Calculated properties

Crystal, Symmetry, Theory, Unit cell volume (Z = 1) [Å³], Volume per atom [Å³]
NbRu5Al4, "P4/mmm, No. 123", TM, 137.9, 13.79